DFT results

Experiment gives CaTe (Fm-3m) a standard entropy of 80.8 J/(mol K) (298 K). When rock-salt CaTe in Fm-3m is calculated with DFT (PBEsol), the mean linear expansion coefficient α at 300 K is 15.57 ppm/°C, the average Grüneisen parameter at 300 K is 1.477, the C$_p$ at 300 K is 49.22 J/(mol K) and the entropy at 298.15 K is 80.76 J/(mol K).
We ran r2SCAN+U on Ba2Cu2SbO6 in C2/m and found that its E above hull is 69 meV per atom, its N(E$_F$) is 0.33 per eV per atom, its bare linear specific-heat coefficient γ$_b$ is 8.6 mJ/(mol K²), its ρ$_{calc}$ is 6.36 g/cm³ and its formation energy with SOC is -1.909 eV per atom.
We ran r2SCAN meta-GGA on UFe5Sn in Pnma and found that its E above hull is 55 meV per atom, its cohesion energy is 4.59 eV per atom, its N(E$_F$) is 0.66 per eV per atom, its bare linear specific-heat coefficient γ$_b$ is 10.92 mJ/(mol K²), its ρ$_{calc}$ is 9.83 g/cm³ and its formation energy with SOC is -0.021 eV per atom.
When Ag5 Sr6 in Immm is calculated with r2SCAN meta-GGA, the E above hull is 69 meV per atom, the cohesion energy is 2.48 eV per atom, the N(E$_F$) is 0.85 per eV per atom, the bare linear specific-heat coefficient γ$_b$ is 22.1 mJ/(mol K²) and the ρ$_{calc}$ is 4.97 g/cm³.
When Ga1 S2 Sc4 in Cmcm is calculated with r2SCAN meta-GGA, the E above hull is 3 meV per atom, the cohesion energy is 5.00 eV per atom, the N(E$_F$) is 0.63 per eV per atom, the bare linear specific-heat coefficient γ$_b$ is 10.43 mJ/(mol K²) and the ρ$_{calc}$ is 3.80 g/cm³.
We ran r2SCAN meta-GGA on Ni7 Ti6 in R$\bar{3}$m and found that its E above hull is 50 meV per atom, its cohesion energy is 5.03 eV per atom, its N(E$_F$) is 0.88 per eV per atom, its bare linear specific-heat coefficient γ$_b$ is 26.9 mJ/(mol K²) and its ρ$_{calc}$ is 6.87 g/cm³.
We ran r2SCAN+rVV10 on Pt1 S2 Te3 Y6 in C2/m and found that its E above hull is 22 meV per atom, its cohesion energy is 5.61 eV per atom, its N(E$_F$) is 0.33 per eV per atom, its bare linear specific-heat coefficient γ$_b$ is 9.2 mJ/(mol K²), its ρ$_{calc}$ is 6.30 g/cm³ and its formation energy with SOC is -1.789 eV per atom.
When Co4 Ga5 Ni1 in P4/mmm is calculated with r2SCAN meta-GGA, the E above hull is 16 meV per atom, the cohesion energy is 4.00 eV per atom, the N(E$_F$) is 0.34 per eV per atom, the bare linear specific-heat coefficient γ$_b$ is 7.9 mJ/(mol K²) and the ρ$_{calc}$ is 9.09 g/cm³.
We ran r2SCAN meta-GGA on Ga2 Ni9 Ru1 in P4/mmm and found that its E above hull is 31 meV per atom, its cohesion energy is 4.64 eV per atom, its N(E$_F$) is 0.69 per eV per atom, its bare linear specific-heat coefficient γ$_b$ is 19.6 mJ/(mol K²) and its ρ$_{calc}$ is 9.46 g/cm³.
When AuAl is calculated with r2SCAN meta-GGA, the volume change relative to the constituent elements is 2.63 %, the formation energy relative to the pure elements is -78.0 kJ/mol, the signed distance to the convex hull of competing phases (negative if stable) is -0.76 kJ/mol, the Young's modulus of elasticity is 90.2 GPa, the K is 113 GPa and the polycrystalline shear modulus is 33 GPa.
When Ir1 Ta8 in I4/mmm is calculated with r2SCAN meta-GGA, the E above hull is 30 meV per atom, the cohesion energy is 8.08 eV per atom, the N(E$_F$) is 0.86 per eV per atom, the bare linear specific-heat coefficient γ$_b$ is 18.18 mJ/(mol K²), the ρ$_{calc}$ is 17.32 g/cm³ and the formation energy with SOC is -0.223 eV per atom.
When V4Si2CN in P-3m1 is calculated with PBEsol+DMFT, the Sommerfeld coefficient γ is 16.424 mJ/(mol K²).
We ran PBEsol+DMFT at 600 K with a fixed double counting on Ge3 Lu1 Sc2 V3 in Immm (double counting: fixed, bands: pbesol, kelvin: 600) and found that its magnetic-ion contribution to the states at the poorer edge of the DMFT gap (0 if there is no gap or a wide band sets it) is 0.00 % and its electronic heat capacity coefficient by DMFT is 45.9 mJ/(mol K²).
We ran r2SCAN meta-GGA on Ag5 Al2 La1 in Immm and found that its E above hull is 91 meV per atom, its cohesion energy is 3.36 eV per atom, its N(E$_F$) is 0.41 per eV per atom, its bare linear specific-heat coefficient γ$_b$ is 7.76 mJ/(mol K²) and its ρ$_{calc}$ is 7.54 g/cm³.
We ran r2SCAN meta-GGA on Ga4 Ni1 Rh2 Y1 in R$\bar{3}$m and found that its E above hull is 82 meV per atom, its cohesion energy is 4.53 eV per atom, its N(E$_F$) is 0.47 per eV per atom, its bare linear specific-heat coefficient γ$_b$ is 8.88 mJ/(mol K²) and its ρ$_{calc}$ is 8.22 g/cm³.
When Ca8Cu2Ga in Cm is calculated with r2SCAN meta-GGA, the E above hull is 107 meV per atom, the cohesion energy is 2.54 eV per atom, the N(E$_F$) is 0.59 per eV per atom, the bare linear specific-heat coefficient γ$_b$ is 15.3 mJ/(mol K²) and the ρ$_{calc}$ is 2.49 g/cm³.
We ran r2SCAN, harmonic, at constant volume on Ni2 P3 Ti4 in Amm2 and found that its isochoric heat capacity at 298 K from r2SCAN harmonic lattice dynamics is 195.3 J/(mol K).
When Co1 Ru1 Sc2 in Fm$\bar{3}$m is calculated with PBEsol+DMFT, the Sommerfeld coefficient γ is 6.148 mJ/(mol K²).
We ran PBEsol+DMFT on Al2 Co3 W1 in P4/mmm and found that its Sommerfeld coefficient γ is 7.416 mJ/(mol K²).
When okayamalite (Ca$_2$SiB$_2$O$_7$) is calculated with r2SCAN meta-GGA, the C$_V$ at 50 K is 11 J/(mol K), the C$_V$ at 100 K is 54 J/(mol K), the C$_V$ at 200 K is 132 J/(mol K), the C$_V$ at 298 K is 184 J/(mol K), the C$_V$ at 600 K is 256 J/(mol K) and the C$_V$ at 1000 K is 282 J/(mol K).
When Ba2 Hf1 S5 Zn1 in Cmc2$_1$ is calculated with r2SCAN+rVV10, the phonon contribution to the entropy (T = 50 K) is 39.6 J/(mol K), the phonon contribution to the entropy (T = 100 K) is 109.8 J/(mol K), the phonon contribution to the entropy (T = 200 K) is 225.0 J/(mol K), the phonon contribution to the entropy (T = 298 K) is 305.1 J/(mol K), the phonon contribution to the entropy (T = 600 K) is 456.3 J/(mol K) and the phonon contribution to the entropy (T = 1000 K) is 569.7 J/(mol K).
We ran r2SCAN meta-GGA on Re1 V6 W1 in P4/mmm and found that its E above hull is 9 meV per atom, its cohesion energy is 5.62 eV per atom, its N(E$_F$) is 1.12 per eV per atom, its bare linear specific-heat coefficient γ$_b$ is 21.04 mJ/(mol K²), its ρ$_{calc}$ is 10.25 g/cm³ and its formation energy with SOC is -0.168 eV per atom.
When Al3 Fe1 La1 in Pm$\bar{3}$m is calculated with PBEsol+DMFT, the Sommerfeld coefficient γ is 3.570 mJ/(mol K²).
We ran PBEsol+DMFT on Al6 Pt1 Rh5 in Cmmm and found that its Sommerfeld coefficient γ is 8.41 mJ/(mol K²).
When C1 Sc1 Sn1 Ti1 in P6$_3$mc is calculated with r2SCAN meta-GGA, the E above hull is 44 meV per atom, the cohesion energy is 5.69 eV per atom, the N(E$_F$) is 0.29 per eV per atom, the bare linear specific-heat coefficient γ$_b$ is 2.72 mJ/(mol K²), the ρ$_{calc}$ is 5.67 g/cm³ and the formation energy with SOC is -0.794 eV per atom.
When Br2 F4 Pu1 in P$\bar{1}$ is calculated with r2SCAN+rVV10, the E above hull is 83 meV per atom, the cohesion energy is 4.17 eV per atom, the N(E$_F$) is 0.48 per eV per atom, the bare linear specific-heat coefficient γ$_b$ is 7.98 mJ/(mol K²), the ρ$_{calc}$ is 5.48 g/cm³ and the formation energy with SOC is -2.722 eV per atom.
When perovskite PrGaO$_3$ is calculated with r2SCAN meta-GGA, the phonon contribution to the entropy (T = 50 K) is 6.0 J/(mol K), the phonon contribution to the entropy (T = 100 K) is 24.5 J/(mol K), the phonon contribution to the entropy (T = 200 K) is 67.0 J/(mol K), the phonon contribution to the entropy (T = 298 K) is 103.0 J/(mol K), the phonon contribution to the entropy (T = 600 K) is 180.0 J/(mol K) and the phonon contribution to the entropy (T = 1000 K) is 241.0 J/(mol K).
When PdPt2Cu in P4/mmm is calculated with r2SCAN meta-GGA, the E above hull is 28 meV per atom, the cohesion energy is 4.93 eV per atom, the N(E$_F$) is 1.39 per eV per atom, the bare linear specific-heat coefficient γ$_b$ is 13.16 mJ/(mol K²), the ρ$_{calc}$ is 16.29 g/cm³ and the formation energy with SOC is -0.090 eV per atom.
We ran r2SCAN meta-GGA on Ag4 Ca1 Mg3 in P4/mmm and found that its E above hull is 42 meV per atom, its cohesion energy is 2.53 eV per atom, its N(E$_F$) is 0.35 per eV per atom, its bare linear specific-heat coefficient γ$_b$ is 6.64 mJ/(mol K²) and its ρ$_{calc}$ is 5.68 g/cm³.
Experimentally, Au1 Sn1 (P63/mmc) has a standard entropy of 93.7 J/(mol K) (298 K). When Au1 Sn1 in Pnma is calculated with r2SCAN meta-GGA, the phonon contribution to the entropy (T = 50 K) is 23.6 J/(mol K), the phonon contribution to the entropy (T = 100 K) is 50.6 J/(mol K), the phonon contribution to the entropy (T = 200 K) is 82.8 J/(mol K), the phonon contribution to the entropy (T = 298 K) is 102.4 J/(mol K), the phonon contribution to the entropy (T = 600 K) is 137.0 J/(mol K) and the phonon contribution to the entropy (T = 1000 K) is 162.4 J/(mol K).
When Ca1 Pd1 Sn1 in Pnma is calculated with r2SCAN meta-GGA, the E above hull is 0.0 meV per atom, the cohesion energy is 3.99 eV per atom, the N(E$_F$) is 0.37 per eV per atom, the bare linear specific-heat coefficient γ$_b$ is 2.64 mJ/(mol K²), the ρ$_{calc}$ is 6.48 g/cm³ and the formation energy with SOC is -0.841 eV per atom.
When Fe1 Mn3 in P4/mmm is calculated with r2SCAN meta-GGA, the E above hull is 49 meV per atom, the cohesion energy is 3.54 eV per atom, the N(E$_F$) is 0.50 per eV per atom, the bare linear specific-heat coefficient γ$_b$ is 4.76 mJ/(mol K²) and the ρ$_{calc}$ is 6.70 g/cm³.